With strained cells' stresses (r²SCAN), we obtain for Cu2MgIn2S5 (Cm) a longitudinal modulus CL as entered in AMSET of 103 GPa. With strained cells' stresses (r²SCAN+rVV10), we obtain for thallium bismuth telluride (R3m) (temperature: 300, bands: hse06, carriers: holes, doping: 19) a longitudinal modulus CL as entered in AMSET of 55 GPa. With strained cells' stresses (r²SCAN+rVV10), we obtain for Ga2SiTe (I-42d) (temperature: 300, bands: hse06, carriers: electrons, doping: 19) a longitudinal modulus CL as entered in AMSET of 107 GPa. With strained cells' stresses (r²SCAN+rVV10), we obtain for Sn2SiS6 (C2/c) a longitudinal modulus CL as entered in AMSET of 33 GPa. With strained cells' stresses (r²SCAN), we obtain for BeZnSb4 (P4_1) (temperature: 600, bands: hse06, carriers: electrons, doping: 19) a longitudinal modulus CL as entered in AMSET of 86 GPa.